Rh₄AgGa₅ [P4/mmm] | r2SCAN meta-GGA (remark: metallic, and in good metals electrons carry most of the heat) | ratio of bulk to shear moduli (K/G) 3.72 | longitudinal sound velocity 4.64 km s⁻¹ | sound velocity vT (shear mode) 2.07 km s⁻¹ | mean sound velocity vm 2.33 km s⁻¹ | θD 286 K | κ_min 0.83 W/m-K
pyrochlore Tm₂Sn₂O₇ | r2SCAN meta-GGA | ratio of bulk to shear moduli (K/G) 1.81 | longitudinal sound velocity 6.34 km s⁻¹ | sound velocity vT (shear mode) 3.57 km s⁻¹ | mean sound velocity vm 3.98 km s⁻¹ | θD 511 K | κ_min 1.4 W/m-K
YCdInCl₆ [P-31c] | r2SCAN+rVV10 | ratio of bulk to shear moduli (K/G) 3.24 | longitudinal sound velocity 2.94 km s⁻¹ | sound velocity vT (shear mode) 1.37 km s⁻¹ | mean sound velocity vm 1.55 km s⁻¹ | θD 148 K | κ_min 0.33 W/m-K
La₂Cu₃InGa₄ [P-4m2] | r2SCAN meta-GGA (remark: metallic, and in good metals electrons carry most of the heat) | ratio of bulk to shear moduli (K/G) 1.78 | longitudinal sound velocity 4.55 km s⁻¹ | sound velocity vT (shear mode) 2.58 km s⁻¹ | mean sound velocity vm 2.87 km s⁻¹ | θD 318 K | κ_min 0.75 W/m-K
Y₃Ag₂Al₄ [C2/m] | r2SCAN meta-GGA (remark: metallic, and in good metals electrons carry most of the heat) | ratio of bulk to shear moduli (K/G) 1.52 | longitudinal sound velocity 5.41 km s⁻¹ | sound velocity vT (shear mode) 3.20 km s⁻¹ | mean sound velocity vm 3.55 km s⁻¹ | θD 380 K | κ_min 0.85 W/m-K
Sr₂MgPt₂ [Immm] | r2SCAN meta-GGA (remark: metallic, and in good metals electrons carry most of the heat) | ratio of bulk to shear moduli (K/G) 2.13 | longitudinal sound velocity 3.61 km s⁻¹ | sound velocity vT (shear mode) 1.94 km s⁻¹ | mean sound velocity vm 2.17 km s⁻¹ | θD 222 K | κ_min 0.49 W/m-K
Mg2ZrIr3 [Cmmm] | r2SCAN meta-GGA (remark: metallic, and in good metals electrons carry most of the heat) | ratio of bulk to shear moduli (K/G) 1.98 | longitudinal sound velocity 4.83 km s⁻¹ | sound velocity vT (shear mode) 2.65 km s⁻¹ | mean sound velocity vm 2.96 km s⁻¹ | θD 351 K | κ_min 0.90 W/m-K
SrPdAuGa₂ [P4/nmm] | r2SCAN meta-GGA (remark: metallic, and in good metals electrons carry most of the heat) | ratio of bulk to shear moduli (K/G) 4.28 | longitudinal sound velocity 3.57 km s⁻¹ | sound velocity vT (shear mode) 1.51 km s⁻¹ | mean sound velocity vm 1.70 km s⁻¹ | θD 185 K | κ_min 0.49 W/m-K